SevenNet-l3i5+D3(BJ) (machine-learned potential) gives Cd3Be2Se4Te (space group Imm2) a volume of the conventional unit cell of 476.0 Å³ and a number of atoms in the cell of 20.

r2SCANh predicts that In7Ga8SbP16 (space group I-42m, tetragonal) has a volume of the conventional unit cell (Z = 2) of 1478 Å³.

r2SCAN+rVV10 gives LiSi2N3 (space group Cmc21, orthorhombic) a volume of the conventional unit cell of 231.1 Å³, a number of atoms in the cell of 24 and a volume per atom of 9.630 Å³.

r2SCAN gives TiMnB4 (space group P6/mmm, hexagonal) a volume of the conventional unit cell (Z = 1) of 48.96 Å³.

r2SCAN+rVV10 gives Mg2SnSe4 (space group P4122, tetragonal) a volume of the conventional unit cell of 695.0 Å³, a number of atoms in the cell of 28 and a volume per atom of 24.82 Å³.

r2SCAN+rVV10 predicts that PdTeI (space group P42/mmc, tetragonal) has a volume of the conventional unit cell (Z = 4) of 352.9 Å³ and a volume per atom of 29.41 Å³.

MACE-MPA-0 (machine-learned potential) predicts that sudburyite (PdSb) has a volume of the conventional unit cell of 84.59 Å³ and a number of atoms in the cell of 4.

PET-MAD-S 1.6 (machine-learned potential) gives Ca2NiPdO6 (space group R3, rhombohedral) a volume of the conventional unit cell (hexagonal axes, Z = 3) of 357.0 Å³.

r2SCAN predicts that Pb4TeSO10 (space group Cm) has a volume of the conventional unit cell (Z = 2) of 537.8 Å³.

PET-OMAD-S (machine-learned potential) gives Cd2Pb3SnS6 (space group P3m1, trigonal) a volume of the conventional unit cell of 278.6 Å³, a number of atoms in the cell of 12 and a volume per atom of 23.22 Å³.

HSE06 gives InAlO2 (space group R-3m, rhombohedral) a volume of the conventional unit cell (hexagonal axes) of 139.9 Å³ and a number of atoms in the cell of 12.

PBEsol gives SbAsP6 (space group R3, rhombohedral) a volume of the conventional unit cell (hexagonal axes) of 495.2 Å³, a number of atoms in the cell of 24 and a volume per atom of 20.63 Å³.

SCAN predicts that Mg7Tl (space group P-6m2, hexagonal) has a volume of the conventional unit cell of 176.9 Å³, a number of formula units Z of 1 and a volume per atom of 22.12 Å³.

PBE gives Na2AlBZrO6 (space group R3m, rhombohedral) a volume of the conventional unit cell (hexagonal axes) of 438.9 Å³ and a number of formula units Z of 3.

r2SCAN+U gives KCoF4 (space group Cmcm, orthorhombic) a volume of the conventional unit cell of 354.2 Å³ and a number of formula units Z of 4.

r2SCAN+U gives wakefieldite (YVO4) a volume of the conventional unit cell of 319.4 Å³, a number of formula units Z of 4 and a volume per atom of 13.31 Å³.

HSE06 predicts that Pb6SSe5 (space group C2/m, monoclinic) has a volume of the conventional unit cell (24 atoms) of 692.9 Å³.

HSE06 predicts that SrGaB2S5O (space group P1, triclinic) has a volume of the conventional unit cell of 191.6 Å³, a number of atoms in the cell of 10 and a volume per atom of 19.16 Å³.

r2SCAN predicts that Cs4CdBi2 (space group R-3m, rhombohedral) has a volume of the conventional unit cell (hexagonal axes, 21 atoms) of 1232 Å³.

WC gives Ba2SSe (space group R3m, rhombohedral) a volume of the conventional unit cell (hexagonal axes) of 403.0 Å³ and a number of formula units Z of 3.

HSE06 gives TaIrRhZn (space group I-4m2, tetragonal) a volume of the conventional unit cell (8 atoms) of 117.0 Å³.

r2SCAN+rVV10 gives MoAu3P2 (space group Cm) a volume of the conventional unit cell (Z = 24) of 2313 Å³ and a volume per atom of 16.06 Å³.

PBEsol gives In3GaAl2N6 (space group Cm, monoclinic) a volume of the conventional unit cell (24 atoms) of 311.7 Å³.

B3PW91 gives cubic antiperovskite Ca3GeO (space group Pm-3m, cubic) a volume of the conventional unit cell of 105.5 Å³ and a number of atoms in the cell of 5.